First-principles data

Calculations on As₂Co₂CuO₈ in P1̄ with r²SCAN+U yield a 1D u_rms(Cu) at 0 K of 0.042 Å, a 1D u_rms(Co) at 0 K of 0.043 Å, a 1D u_rms(As) at 0 K of 0.035 Å and a 1D u_rms(O) at 0 K of 0.058 Å.
Calculations on F₆FeHf in Immm with r²SCAN+U yield a mean combined spin moment of each Fe atom and the polarization it induces of 4 Bohr magnetons.
Calculations on BiCa₃P in Pm3̄m with r²SCAN shifted to the HSE06 gap + SOC yield a refractive index in the long-wavelength limit of 3.76, an electronic dielectric constant of 14.1, a 589 nm refractive index of 3.65, an E_onset (direct absorption, α = 1/μm) of 0.42 eV, a calculated absorption onset relative to the band gap of 0.19 eV and an E_onset (direct absorption, α = 10/μm) of 1.21 eV.
With r²SCAN, we obtain for C₃Hf₈N₃P₂ in P3̄m1 a lightness in the CIE L*a*b* color space of 81, an a* coordinate in CIELAB color space of 0.00, a CIELAB yellow-blue coordinate b* of 18 and a CIELAB chroma of 18.
Calculations on GaRhZr in P6̄2m with HISS yield a calculated band-gap energy of 0.00 eV.
With r²SCAN+rVV10, we obtain for C₂₂H₂₀Mn₂N₄O₁₂P₂ in P1̄ a calculated E_g (direct) of 1.41 eV.
With r²SCAN, we obtain for Mg₂RhZr in P4mm an ω_p of 3.61 eV, a Fermi velocity v_F (rms) of 4.00 ×10⁵ m/s, a product of electrical resistivity ρ and carrier mean free path λ of 16.0 ×10⁻¹⁶ Ω m², a ħω_p,min of 3.06 eV, a maximum plasma energy ħω_p of 3.86 eV and a ρλ along the most favorable axis of 13.7 ×10⁻¹⁶ Ω m².
Calculations on Fr2OsF6 in P-3m1 with r²SCAN yield a formation energy per atom of -2.50 eV/atom.